First-principles data

formula  space group  theory  result
MnBa4OS4  P4/nmm  DFT (r2SCAN)  volume of the conventional unit cell 557.6 Å³; number of atoms in the cell 20
TaVSi2P2  P4mm  DFT (r2SCAN)  volume of the conventional unit cell (Z = 1) 84.94 Å³
ZrTa2Si2C5  P3m1  r2SCAN+SOC  volume of the conventional unit cell (Z = 1) 130.2 Å³
C6H18Si2Se  C2/c  rVV10  volume of the conventional unit cell (108 atoms) 1091 Å³